DFT results

| Compound | Symmetry | Functional | Remark | Result |
|---|---|---|---|---|
| PbCdSn2Te2Se2 | Pmmm | PET-OMat-S (machine-learned potential) | - | unit-cell volume (Z = 1) 240.0 Å³; volume per atom 29.99 Å³ |
| MnAu | Pm-3m | r²SCAN+rVV10 | doubtful: the cell's symmetry or starting geometry may have kept it from a lower structure | unit-cell volume (2 atoms) 32.36 Å³ |
| rhombohedral Ag$_2$LiPCl$_6$ | R3 | PET-MAD-S 1.6 (machine-learned potential) | - | unit-cell volume (hexagonal axes, Z = 3) 987.9 Å³ |
| Ba4BiSb | I4mm | MACE-MPA-0 (machine-learned potential) | - | unit-cell volume 535.4 Å³; number of formula units Z 2 |
| NiGaSe2 | P-4m2 | DFT (PBEsol) | - | unit-cell volume 82.34 Å³; number of formula units Z 1 |
| rhombohedral KBO$_2$ | R$\bar{3}$c | HSEsol | - | unit-cell volume (hexagonal axes) 1005 Å³; number of formula units Z 18 |
| monoclinic C$_{14}$H$_{24}$Ge$_2$ | C2/m | PET-OMAD-S+D3(BJ) (machine-learned potential) | - | unit-cell volume (Z = 2) 745.8 Å³ |
| monoclinic Nb$_2$HfC$_3$ | C2/m | DFT (PBE) | - | unit-cell volume 279.6 Å³; number of formula units Z 4; volume per atom 11.65 Å³ |
| monoclinic K$_2$RbCsI$_4$ | P2/m | SevenNet-0 (machine-learned potential) | - | unit-cell volume 407.1 Å³; number of atoms in the cell 8; volume per atom 50.89 Å³ |
| monoclinic Sn$_2$AlAg$_3$Sr$_6$ | C2 | DFT (PBEsol) | - | unit-cell volume 763.9 Å³; number of formula units Z 2; volume per atom 31.83 Å³ |
| tetragonal SnTaRu$_2$ | I4/mmm | r2SCAN meta-GGA | - | unit-cell volume (Z = 2) 127.7 Å³ |
| trigonal Ta$_3$HfCN$_3$ | P3m1 | DFT (PBEsol) | - | unit-cell volume 86.16 Å³; number of formula units Z 1; volume per atom 10.77 Å³ |
| RbAgO2 | Cmcm | r2SCAN meta-GGA | - | unit-cell volume (Z = 4) 338.7 Å³; volume per atom 21.17 Å³ |
| CdAg2 | Fd-3m | vdW-DF-cx | - | unit-cell volume (Z = 8) 455.2 Å³; volume per atom 18.97 Å³ |
| trigonal NbHf$_2$C$_3$ | P$\bar{3}$m1 | r²SCAN+SOC | - | unit-cell volume (6 atoms) 72.11 Å³ |
| orthorhombic CuNbSiSb | Cmcm | r²SCAN+rVV10 | - | unit-cell volume 265.0 Å³; number of formula units Z 4 |